First-principles data

We ran vdW-DF-C09 on ZrAuCd$_4$ (space group P6/mmm) and found that its unit cell volume is 118.2 Å³ and its number of atoms in the cell is 6.

We ran rev-vdW-DF2 on Pt$_3$NiTe$_4$ (space group R3m) and found that its unit cell volume (hexagonal axes, 24 atoms) is 536.3 Å³ and its volume per atom is 22.35 Å³.

When rhombohedral Zn$_2$GeO$_4$ is calculated with r2SCAN+D3, the unit cell volume (hexagonal axes, Z = 18) is 1659 Å³.

When Ru2PtAgAl (space group I4mm) is calculated with PBE, the unit cell volume is 149.0 Å³, the number of formula units Z is 2 and the volume per atom is 14.90 Å³.

When ScInN$_2$ (space group P3m1) is calculated with PBEsol, the unit cell volume (12 atoms) is 174.2 Å³.

When C$_3$H$_6$N$_2$O$_4$ (space group P2$_1$/c) is calculated with r2SCAN+rVV10, the unit cell volume (60 atoms) is 520.8 Å³.

When In6P4SbAs (space group Cm) is calculated with HSE06, the unit cell volume is 662.0 Å³ and the number of formula units Z is 2.

We ran LDA on Cu2ZnSnS4 (space group P-42m) and found that its unit cell volume is 151.1 Å³ and its number of formula units Z is 1.

We ran PET-OMAD-S (machine-learned potential) on HfZr$_3$Ag$_2$ (space group P4mm) and found that its unit cell volume is 122.4 Å³, its number of formula units Z is 1 and its volume per atom is 20.40 Å³.

When cubic SrSnO$_3$ (space group Pm-3m) is calculated with PBE, the unit cell volume is 69.52 Å³ and the number of atoms in the cell is 5.

When Ac$_4$SbSi$_2$O$_8$Br (space group P2$_1$/m) is calculated with r2SCAN+rVV10, the unit cell volume (32 atoms) is 570.6 Å³.

We ran r2SCAN+rVV10 on Ba$_2$SrUO$_6$ (space group P2$_1$/c) and found that its unit cell volume (20 atoms) is 344.2 Å³.